DFT results

MgSn3N4 (Pm-3m) / BLYP / Poisson's ratio (Hill average) 0.241 / longitudinal speed of sound in a polycrystal 6.001 km/s / transverse speed of sound in a polycrystal 3.507 km/s / elastic Debye temperature 483.9 K
SnSiO4 (C2221) / DFT-PBEsol (remark: doubtful: two programs disagree under PBEsol) / Poisson's ratio (Hill average) -0.033
Cr3Si-type Ta3Pt / DFT (LDA) / Poisson's ratio (Hill average) 0.320 / longitudinal speed of sound in a polycrystal 4.598 km/s / transverse speed of sound in a polycrystal 2.366 km/s / elastic Debye temperature 309.6 K
CaF2-type platinum dialuminide / DFT-HSE06 / Poisson's ratio (Hill average) 0.365 / longitudinal speed of sound in a polycrystal 4.931 km/s / transverse speed of sound in a polycrystal 2.273 km/s / elastic Debye temperature 295.6 K